r2SCAN predicts that tetragonal In3AgP2Se2 in P-4m2 has an In rms vibrational amplitude per axis at 0 K of 4.2 pm and an In rms vibrational amplitude per axis at room temperature of 11.1 pm.

r2SCAN predicts that monoclinic magnesium tetrafluoroborate (Mg(BF4)2) in C2/m has a B rms vibrational amplitude per axis at 0 K of 5.4 pm, a B rms vibrational amplitude per axis at room temperature of 9.0 pm, a F rms vibrational amplitude per axis at 0 K of 6.6 pm, a F rms vibrational amplitude per axis at room temperature of 12.4 pm, a Mg rms vibrational amplitude per axis at 0 K of 5.2 pm and a Mg rms vibrational amplitude per axis at room temperature of 9.0 pm.

r2SCAN gives MgZn3O4 in Pmn21 an O rms vibrational amplitude per axis at 0 K of 5.4 pm, an O rms vibrational amplitude per axis at room temperature of 8.0 pm, a Mg rms vibrational amplitude per axis at 0 K of 5.0 pm, a Mg rms vibrational amplitude per axis at room temperature of 8.0 pm, a Zn rms vibrational amplitude per axis at 0 K of 4.2 pm and a Zn rms vibrational amplitude per axis at room temperature of 8.2 pm.